DFT results

- Ca3CePd4 (P4/mmm): MACE-MPA-0 (machine-learned potential) unit-cell volume (Z = 1) 178.9 Å³
- CaPbTe2 (P4/mmm): r2SCAN+rVV10 unit-cell volume 133.0 Å³, number of atoms in the cell 4
- Sc3O4F (Cc): DFT-r2SCAN unit-cell volume (Z = 4) 394.9 Å³, volume per atom 12.34 Å³
- hcp Sc: PET-MAD-S 1.6 (machine-learned potential) unit-cell volume 50.46 Å³, number of atoms in the cell 2